First-principles data

Within MACE-MPA-0 (machine-learned potential), tetragonal AgInI4 (I-4) is found to have a lowest ω_opt(Γ) (< 0 if imaginary) of 22.65 cm-1.
Within DFT-r2SCAN, orthorhombic LaFeSb2 (Pmma) is found to have a maximum spin moment within an atomic sphere of 3.02 Bohr magnetons.